Simulation summary

ReHgF6 (P-1) / r2SCAN+rVV10 / DOS at E_F with SOC 0.11 per eV per atom
MgNa4TeO6 (C2), point defect Al_Mg, at the defect's most favorable μ limit / r2SCAN with HSE06 band edges (remark: further charges may be stable) / formation energy E_f of the defect with charge +1 for a Fermi level at the top of the valence band -2.15 eV / formation energy E_f of the defect with charge -1 for a Fermi level at the top of the valence band 6.15 eV